MS0 gives Nb2Ge (space group I4/mmm) a unit-cell volume (6 atoms) of 101.1 Å³.

HSEsol gives orthorhombic magnesium ferrite (MgFe2O4) (space group Imma, no. 74) a unit-cell volume of 285.3 Å³ and a number of atoms in the cell of 28.

DFT-PBE gives cubic GdYAl4 (space group F-43m, no. 216) a unit-cell volume of 491.4 Å³, a number of formula units Z of 4 and a volume per atom of 20.48 Å³.

DFT-PBEsol gives ThCr2Si2-type BaNi2As2 a unit-cell volume of 192.8 Å³ and a number of formula units Z of 2.

DFT-PBEsol gives monoclinic RuCoNiGe6 (space group C2, no. 5) a unit-cell volume of 277.6 Å³ and a number of atoms in the cell of 18.

DFT-HSE06 gives SrCaSn2O6 (space group Imm2) a unit-cell volume of 257.9 Å³ and a number of formula units Z of 2.

MACE-MPA-0 (machine-learned potential) predicts that orthorhombic MgCoO2 (space group Ama2, no. 40) has a unit-cell volume (Z = 8) of 407.1 Å³.

r2SCAN+rVV10 predicts that Mg5O4(OH)2 (space group R-3m) has a unit-cell volume (hexagonal axes, 39 atoms) of 336.6 Å³.